Simulation summary

compound  space group  system  method  result
ordered Mg₀.₅Zn₀.₅Te  R3m, no. 160  under biaxial strain of +0.75% in the (0001) plane  DFT-r2SCAN  a-axis length 4.469 angstrom; cell parameter along the c axis 21.79 angstrom; mass per unit volume 4.558 g/cc; mean nearest-neighbour (NN) spacing 2.695 angstrom; shortest bond length from Zn to its first coordination sphere 2.655 angstrom; distance from zinc to the furthest atom in its first coordination sphere 2.709 angstrom
VWRhIr  I4̄m2, no. 119  -  DFT-r2SCAN  ρλ product along the least favorable axis 10.2 ×10⁻¹⁶ Ω m²
half-Heusler TiRhSb  -  temperature: 600 K  DFT-r2SCAN  phonon frequency below which 50% of the heat is carried 70 cm⁻¹; phonon frequency below which 90% of the heat is carried 137 cm⁻¹
Nb₆RuZn  P4/mmm, no. 123  -  DFT-r2SCAN  atomic volume 17 Å³ per atom
Rb₂SrV₃F₁₂  C2/m, no. 12  -  r²SCAN+U  energy above hull (E_hull) 15 meV per atom; mass per unit volume 3.65 g/cc
cubic Cu₃N  -  (110) face, outermost layer CuN, subsurface 2 Cu, from the bulk band edges  DFT-r2SCAN  conduction band minimum below the vacuum level 5.4 eV
SrAgFe2Cl8  C2/m  -  r²SCAN+U+rVV10  density of states effective mass for electrons 20 m_e; conduction-band effective DOS at room temperature 2.2e+21 cm⁻³; gap to the next-higher conduction band in the same spin channel 0.04 eV; effective hole mass 13 m_e; hole density-of-states effective mass 10 m_e; valence-band effective DOS at room temperature 8.2e+20 cm⁻³
Ca₂NiIr₃Ge₄  P4̄m2, no. 115  -  DFT-r2SCAN  ρλ product along the least favorable axis 33.6 ×10⁻¹⁶ Ω m²; transport spin polarisation 9 %
C4H20MnN4Te2  C2/c  -  r²SCAN+rVV10  electron effective mass me* at 5° from c 4.7 m_e; effective electron mass in the b direction 5.0 m_e; effective electron mass at 5° to the a* axis 30 m_e
Hf₃CN₂  C2/m, no. 12  -  WC  electronic density of states near the Fermi level (within about 0.4 eV) 0.264 states/eV per atom
La₅O₂NS₄  C2/m, no. 12  n-type carriers  r²SCAN + spin-orbit coupling  S (600 K, doping 1e+18 cm⁻³) -637 μV/K; S (600 K, doping 1e+19 cm⁻³) -439 μV/K; S (600 K, doping 1e+20 cm⁻³) -247 μV/K; S (600 K, doping 1e+21 cm⁻³) -82 μV/K
Cu₃Ag₂Zn₄  C2/m, no. 12  -  DFT-r2SCAN  density of states at the Fermi level 0.26 per eV per atom